Calculated properties

Ca2VO4 (I-42d) / r²SCAN+U / one-dimensional rms displacement of Ca atoms at 298 K: 0.090 Å / one-dimensional rms displacement of V atoms at 298 K: 0.086 Å / one-dimensional rms displacement of O atoms at 298 K: 0.098 Å
cubic BaNbO3(111)/rhombohedral CaSnF6(11-20), coincidence cell 2 / r²SCAN+rVV10 (remark: this method failed a lab check: work of separation) / work of separation per unit area: 3.44 J/m2
tetragonal Ni3P(110)/cuprite Cu2O(110) / r²SCAN+rVV10 / shortest distance across the interface: 2.08 Å
ZrTi2Se6 (C2/m) / r²SCAN+rVV10 / absorptive part of the interband relative permittivity at 0.5 eV: 3.1 / absorptive part of the interband relative permittivity at 0.75 eV: 8.1 / absorptive part of the interband relative permittivity at 1 eV: 8.6 / absorptive part of the interband relative permittivity at 1.25 eV: 9.6 / absorptive part of the interband relative permittivity at 1.5 eV: 19 / absorptive part of the interband relative permittivity at 2 eV: 10
PaVO4F (C2/m) / r2SCAN meta-GGA / closest V–O contact distance: 1.70 Å / closest Pa–O contact distance: 2.17 Å / closest Pa–F contact distance: 2.27 Å
Mg3Hf2In3 (Pmmm), (001) slab / learned potential, on a structure that it relaxed and DFT didn't / CO adsorption energy from a machine learning potential (structure relaxed with that potential, not DFT): -2.56 eV
Ba2MgSn3 (Cm) / r2SCAN meta-GGA / heat of formation: -0.6 eV/atom
ErZnAl (P63/mmc) / r2SCAN meta-GGA / 400–700 nm absorption cross section per volume of a sphere in water in the small-particle limit: 19 μm²/μm³ / 700–1350 nm absorption cross section per volume of a sphere in water in the small-particle limit: 6.3 μm²/μm³
a-Al0.7Ho0.3O1.5/GaN interface / r2SCAN meta-GGA (remark: a learned potential made the glass) / insulator mass density ρ: 4.90 g/cc / optical permittivity of the dielectric: 3.00
AlCl3 (C2/m) / PBE+D3 / heat of formation: -1.7 eV/atom; vs experiment: formation enthalpy = -704.2 kJ/mol (298.15 K)
P42/mnm GeO2(110) on Fm-3m SrS(100), fit 2 / r²SCAN+rVV10 with HSE06 band edges / valence band offset (film relative to the substrate): -2.80 eV / conduction band offset (film relative to the substrate): -2.46 eV
MoGeSi (Cmmm) / r²SCAN+SOC / near-Fermi-level density of states (DOS, window half-width ≈ 0.2 eV): 0.090 states/eV per atom
CsAu3Te2 (P-3m1) / DFT (PBEsol) / lowest zone-center optical phonon frequency (negative if imaginary): 10.26 1/cm / mean high-frequency relative permittivity: 7.529 / zero-frequency electronic refractive index (directional average): 2.744
TlNi2S2 (I4/mmm) / r2SCAN meta-GGA / thallium 6s density of states at the Fermi energy per eV per thallium atom: 0.027 / thallium 6p density of states at the Fermi energy per eV per thallium atom: 0.11 / nickel 3d density of states at the Fermi energy per eV per nickel atom: 0.90 / sulfur 3p density of states at the Fermi energy per eV per sulfur atom: 0.61
Nb2Co3Ni3 (Pmmm) / r2SCAN meta-GGA / avg. Bader charge (Nb): 1.23 e / avg. Bader charge (Co): -0.38 e / avg. Bader charge (Ni): -0.44 e
NaPu4Cl10 (I4/m) / r²SCAN+U / on-site magnetic moment m_Pu: 5.39 μB